Calculated properties

Calculations on p-type conduction in Ag2 In2 Se3 Te1 (No. 5) with r2SCAN + spin-orbit coupling (remark: The undoped crystal's own electrons and holes change the coefficient by 10 μV/K or more up to 10¹⁸ per cm³ at 600 K and up to 10¹⁹ at 900 K, and the second set's often at heavier doping and lower temperature too. Those values, of which some even have their sign reversed, hang on the gap, and on giving electrons and holes the same relaxation time. r2SCAN usually makes a gap too narrow. HSE06 gives these bands a gap of 0.85 eV) yield a maximum power factor per unit relaxation time (PF/τ) for Seebeck magnitudes ≥ 100 μV/K at room temperature of 6.1 ×10¹⁰ W/(m K² s).